Computed values

| formula | space group | functional | result |
|---|---|---|---|
| ClF3 | Imm2 | r²SCAN+rVV10 | unit cell volume 126.5 Å³; number of atoms in the cell 8; volume per atom 15.81 Å³ |
| Ag2GeCdCl6 | R3 | MACE-MPA-0 (machine-learned potential) | unit-cell volume (hexagonal axes, Z = 3) 759.0 Å³; volume per atom 25.30 Å³ |
| CrNb$_{6}$O$_{4}$ | I4mm | r2SCAN meta-GGA | cell volume 290.8 Å³; number of atoms in the cell 22; volume per atom 13.22 Å³ |
| LiAuSn | F$\bar{4}$3m | r2SCAN meta-GGA | unit cell volume (Z = 4) 253.7 Å³ |